{"formula": "yttrium antimonide YSb", "sg": "P6_3/mmc, #194", "xc": "r²SCAN", "total magnetic moment [μB/formula unit]": 0.00}
{"formula": "A-site-ordered perovskite Cu3Mn4ThO12", "xc": "r²SCAN", "total magnetic moment [μB per formula unit]": 11.0}
{"formula": "silver zinc indium sulfide AgZn2InS4", "sg": "Pmn2_1, #31", "xc": "HSE", "magnetic moment [μB per formula unit]": 0.00}
{"formula": "rubidium cobalt nickel fluoride Rb3CoNi2F9", "sg": "P6_3/mmc, #194", "xc": "r²SCAN", "total magnetic moment [μB per formula unit]": 0.00}
{"formula": "bismuth scandium sulfide BiSc3S6", "sg": "Fdd2, #43", "xc": "r2SCAN+rVV10", "total magnetic moment [μB per formula unit]": 0.00}
{"formula": "Sc2Ir5BeB2", "sg": "P4/mbm", "xc": "r²SCAN", "net magnetic moment [μB per formula unit]": 0.00}
{"formula": "thorium iron carbide ThFeC2", "sg": "Amm2, #38", "xc": "r²SCAN", "magnetic moment [μB/formula unit]": 0.00}
{"formula": "XA-type Fe2CoSi", "xc": "r2SCANh", "magnetic moment [μB/formula unit]": 5.86}
{"formula": "intermetallic Ni2Pd2Cu", "sg": "I4/mmm, #139", "xc": "r²SCAN", "net moment [μB/formula unit]": 1.92}
{"formula": "CeTi2Si2C", "sg": "P4/mmm, #123", "xc": "GGA-PBE", "net moment [μB/formula unit]": 0.00}
{"formula": "PtCo3GeS2", "sg": "R-3m, #166", "xc": "DFT-LDA", "remark": "another spin order may be lower", "net magnetic moment [μB/formula unit]": 1.64}
{"formula": "intermetallic Fe3Co2Ni", "sg": "P4/mmm, #123", "xc": "GGA-PBE", "magnetic moment per formula unit [μB]": 12.47}
{"formula": "copper indium sulfide Cu8In2S9", "sg": "P-3m1, #164", "xc": "r²SCAN", "total spin moment [μB/formula unit]": 0.00}
{"formula": "AuTaSe", "sg": "P4/nmm", "xc": "r2SCAN+rVV10", "magnetic moment [μB/formula unit]": 0.00}
{"formula": "KPt3(CN)7", "sg": "C2, #5", "xc": "r²SCAN", "net moment [μB/formula unit]": 0.00}
{"formula": "V2TiS5Te", "sg": "P3m1", "xc": "r2SCAN+rVV10", "remark": "another spin order may be lower", "net moment [μB/formula unit]": 1.97}